At the r²SCAN level, Rb2EuF6 in P-3m1 shows a shortest Eu–F distance of 2.13 angstrom and a shortest Rb–F distance of 2.88 angstrom.